Calculated properties

Fe2Co3Si3 in No. 38 by PBEsol (remark: doubtful: the cell and its end members may not have kept one structure) => mixing energy relative to Fe5Si3 and Co5Si3 in the Cmmm structure 36.11 meV per atom